{"formula": "Ra2Yb(BO3)2", "sg": "C2/m", "xc": "DFT (r2SCAN)", "enthalpy of formation [eV atom⁻¹]": -3.00}
{"formula": "B4PAsSb2", "sg": "Pmm2", "xc": "RPA@r2SCAN", "enthalpy of formation [eV atom⁻¹]": 0.05}
{"formula": "Cu2ScY", "sg": "P4/mmm", "xc": "PET-MAD-S 1.6 (machine-learned potential)", "enthalpy of formation [eV atom⁻¹]": -0.25}
{"formula": "CoCr3Ta2", "sg": "R-3m", "xc": "DFT (r2SCAN)", "enthalpy of formation [eV atom⁻¹]": 0.02}